compound	space group	case	functional	remark	result	lab value
MoN	P63/mmc	-1.2% biaxial strain in the (10-10) plane	HSE06	-	electronic DOS in a window of about ±0.2 eV centered on the Fermi energy 0.280 states/eV per atom; E(ε) − E(0) 7.863 meV per atom; mean in-plane stress σ_∥ (positive = tensile) -10.57 GPa	-
YPdAs2	P4/nmm	(100) surface, 12.0 Å film	r2SCAN	-	electronic DOS in a window of about ±0.2 eV centered on the Fermi energy 0.531 states/eV per atom	-
ZnV₂O₆	Amm2	-	r2SCAN	-	hull distance 82 meV per atom; cohesive energy (E_coh) 5.35 eV atom⁻¹; ρ_calc 3.28 g/cc	ZnV2O6 (C2): density = 4.38 g/cm³ (single crystal, X-ray density)
C₉H₅N	P-1	at 3 GPa	B3LYP	-	calculated E_gap 4.15 eV	-
In16Nb15WO48	P1	-	HSE06	-	calculated E_gap 0.65 eV	-
Mg₃TaPd₁₂	P4/mmm	-	r2SCAN	-	unscreened free-electron (Drude) plasma energy 3.79 eV; lowest of the three principal unscreened plasma energies 3.29 eV; plasmonic quality factor −ε_1/ε_2 at 633 nm 0.21; opaque-surface solar absorptance α_sol 38 %; visible transmittance T_vis at a film thickness of 10 nm 18 %; hyperbolic bandwidth 0.00 eV	-
monoclinic HfO2	P21/c	Ba on Hf's site next to Ca on Hf's site	PBE0	the host may rearrange around Ba_Hf–Ca_Hf(0); the host may rearrange around Ba_Hf(0); the host may rearrange around Ca_Hf(0)	complex binding energy for (Ba_Hf–Ca_Hf)⁰ from Ba_Hf⁰ + Ca_Hf⁰ (energy released on pairing) 1.71 eV	-
Zn2SnSe2S2	C2	-	LDA	-	formation energy per atom -0.60 eV atom⁻¹	-